- YC in C2/m: PBEsol unit cell volume 281.3 Å³, number of atoms in the cell 16
- Sb2Te5 in C2/m: r2SCAN+D3(BJ) unit cell volume 541.7 Å³, number of formula units Z 2
- Hf2CuGa in Amm2: PET-OMat-S (machine-learned potential) conventional cell volume 143.2 Å³, number of atoms in the cell 8
- Sc4Pt2Sn in P63/mmc: r²SCAN volume of the unit cell (14 atoms) 283.5 Å³
- BaSrIrGa in Cm: PET-OMat-S (machine-learned potential) conventional cell volume 277.1 Å³, number of formula units Z 2
- PtBe$_2$ in Fm$\bar{3}$m: HSE06 unit cell volume (Z = 4) 151.2 Å³
- Sr16Ge3As2Te7 in P1: r2SCAN+rVV10 cell volume V 931.6 Å³, number of atoms in the cell 28
- K$_2$PbTiTe$_4$ in P2/m: r²SCAN unit-cell volume 274.0 Å³, number of formula units Z 1, volume per atom 34.24 Å³
- ordered Sr$_{0.5}$Ca$_{0.5}$SnO$_3$ in P4/mmm: PBEsol+D3 volume of the unit cell 130.2 Å³, number of atoms in the cell 10, volume per atom 13.02 Å³
- Nb$_4$SnC$_2$P in P$\bar{6}$m2: HISS unit-cell volume (Z = 1) 115.5 Å³
- ScNbGe in I4/mmm: PBEsol unit cell volume 219.9 Å³, number of atoms in the cell 12
- Mn2InB2 in Cmmm: r²SCAN unit cell volume (Z = 2) 103.1 Å³